crystal & space group & method & remark & result \\
\hline
monoclinic strontium tin selenide (SrSn5Se6) & C2/m & r2SCAN+rVV10 & - & bulk-to-shear modulus ratio 2.27; v_l 3.75 km/s; shear wave velocity 1.98 km/s; average speed of sound 2.21 km/s; θ_Debye 218 K; theoretical minimum κ_L 0.47 W m-1 K-1 \\
Sr3Ga2As4 & C2/c & r2SCAN with spin–orbit coupling & - & Seebeck coefficient along the most conductive principal axis at 600 K without doping 600 uV/K; Seebeck coefficient along the most conductive principal axis at 900 K without doping 436 uV/K; Seebeck coefficient α without doping (second most conductive axis, T = 600 K) -369 uV/K; Seebeck coefficient α without doping (second most conductive axis, T = 900 K) -152 uV/K; undoped Seebeck coefficient along the third-best conducting direction at 600 K 16 uV/K; undoped Seebeck coefficient along the third-best conducting direction at 900 K 75 uV/K \\
orthorhombic bismuth indium tungsten oxide (BiInWO6) & Pna2_1 & DFT-r2SCAN & - & magnetic moment per atom 0.00 Bohr magnetons per atom \\
orthorhombic Pd2PtAg5 intermetallic & Pbam & DFT-r2SCAN & - & DOS at the Fermi level (SOC included) 0.35 per eV per atom \\
monoclinic Bi2Se3O10 & C2/c & DFT-r2SCAN & - & E above hull 0.0 meV atom⁻¹; atomisation energy per atom 3.71 eV/atom; mass density 6.00 g/cm3; formation energy E_f calculated with spin–orbit coupling (SOC) -0.939 eV/atom \\
Cs2BeGeSe4 & Fddd & r2SCAN+rVV10 & - & calculated smallest direct gap 2.39 eV \\
cubic molybdenum zinc nitride (Mo3Zn3N) & Fd-3m & DFT-r2SCAN & - & N quadrupolar coupling constant C_Q (absolute value) 0.115 MHz; highest pure quadrupole resonance frequency of nitrogen 0.086 MHz \\
hydrogenated amorphous silicon, with 10% H & - & DFT-r2SCAN & a learned potential made the glass & total (electronic + ionic) dielectric constant 13.69; ε_∞ 13.16 \\
triclinic C7H16N6O3 & P-1 & r2SCAN+rVV10 & - & electron occupation of the 2p subshell per carbon atom 2.6; occupied C 2p band centre relative to the VBM -5.94 eV; electron occupation of the 1s subshell per hydrogen atom 0.5; occupied H 1s band centre relative to the VBM -7.04 eV; electron occupation of the 2p subshell per oxygen atom 4.9; occupied O 2p band centre relative to the VBM -4.67 eV \\
InSe on BiITe & - & HSE06 with r2SCAN's spin-orbit shift & - & calculated energy gap of InSe 2.39 eV \\
Rh(111) coating on Bi2O3(−101) & - & r2SCAN+rVV10 with HSE06 band edges & - & electron Schottky barrier 1.71 eV \\
trigonal potassium plutonium iodide (KPu2I6) & P-31m & r2SCAN+U & - & spontaneous magnetization 0.29 T \\